Simulation summary

[BLYP] h-YMnO3 (space group P63cm, #185) (remark: in its own antiferromagnetic order): net moment per formula unit = 0.00 μB
[HSE06] FeCo3Ni (space group P21/m, #11) (remark: another spin order may be lower): total magnetic moment = 9.51 μB/formula unit
[r²SCAN] Mn3GeN (space group I4/mcm): magnetic moment = 3.2 μB/formula unit
[r²SCAN] Fe2P-type MnFeP: net moment per formula unit = 4.51 μB
[PBE0] SrSnN2 (space group I-42d, #122): net magnetic moment = 0.00 μB/formula unit
[r²SCAN] CeFe2Si2 (space group I4/mmm, #139): total magnetic moment per formula unit = 5.9 μB
[r2SCAN+U+rVV10] KMnPuBr6 (space group P-31c): total magnetic moment = 0.00 μB per formula unit
[HSE06] LiRuO3 (space group R3c): magnetic moment = 0.00 μB per formula unit
[r2SCANh] Mn2Sc3AlO8 (space group P4332, #212): magnetic moment = 0.00 μB/formula unit
[r²SCAN] AgPt2Se4 (space group P2/m, #10): total spin moment = 0.00 μB/formula unit
[r²SCAN] YBi7V24O72 (space group C2, #5): total magnetic moment = 0.00 μB/formula unit
[r²SCAN] KLi5O3 (space group P4/nmm): total magnetic moment = 0.00 μB/formula unit